monoclinic LaCaSr2Te4 (space group P2/m); r2SCAN+rVV10; unit-cell volume 277.4 Å³; number of atoms in the cell 8
tetragonal PdCd3 (space group I4/mmm); rSCAN; unit cell volume (Z = 2) 148.0 Å³